DFT results

When Ba2ZnCoO2Te2 in P3m1 is calculated with r²SCAN, the site-averaged Co spin moment (incl. induced contributions) is 2.87 Bohr magnetons.

When V_H in C3H4BN2Cl3 in P-1 (site 2i at 0.45 0.73 0.86, in equilibrium with the phases into which the crystal would decompose) is calculated with r2SCAN+rVV10 with HSE06 band edges (remark: further charges may be stable), the formation energy with the Fermi level at midgap is 2.06 eV.

When HfF4 in C2/c (at 300 K) is calculated with r²SCAN, the frequency at 50% cumulative lattice thermal conductivity for 100 nm grains is 61 1/cm and the frequency at 90% cumulative lattice thermal conductivity for 100 nm grains is 193 1/cm.

We ran r2SCAN+U on MnInGaF6 in P312 and found that its volume magnetization μ_0M is 0.39 T.